| Compound | Symmetry | System | Functional | Remark | Result |
|---|---|---|---|---|---|
| TiN on Ga2AsP(110) | - | - | DFT-r2SCAN | - | interface energy 1.87 J/m² |
| hexagonal FeInO3 | P63/mmc | - | r²SCAN+rVV10 | - | bulk modulus 191 GPa |
| C12H16FNO4 | P-1 | - | r²SCAN+rVV10 shifted to the HSE06 gap | - | refractive index at 589 nm (at 30° from b) 1.54; refractive index at 589 nm (at 14° from c) 1.75; refractive index at 589 nm (at 35° from a) 1.77 |
| MnCr2Se2S2 | F-43m | - | DFT-r2SCAN | - | vibrational free energy (50 K) 39 meV/atom; vibrational free energy (100 K) 36 meV/atom; vibrational free energy (200 K) 22 meV/atom; vibrational free energy (298 K) -3 meV/atom; vibrational free energy (600 K) -120 meV/atom; vibrational free energy (1000 K) -334 meV/atom |
| CdxMg1−xSiAs2 (x = 0.643) | I-42d, No. 122 | configurationally random alloy | DFT-HSE06 | - | calculated band gap with spin-orbit coupling 1.73 eV |
| BaCoPuO5 | C2/c | - | r²SCAN+U | - | sizes of spin moments (with spin-orbit coupling, Co) 2.44 μB; sizes of spin moments (with spin-orbit coupling, Pu) 1.97 μB; net spin moment (with spin-orbit coupling) 4.87 μB per formula unit |
| Ti6MoWGe4 | C2/m, No. 12 | - | vdW-DF3-opt2 | - | density of states within about 0.4 eV of the Fermi level 0.690 states/eV per atom |
| Ti4NiZn3 | P4/mmm | - | DFT-r2SCAN | metallic, and in good metals electrons carry most of the heat | bulk over shear modulus 2.56; longitudinal sound speed 5.55 km/s; transverse sound speed 2.81 km/s; mean sound speed 3.15 km/s; Debye temperature 381 K; minimum lattice thermal conductivity 1.0 W/(m K) |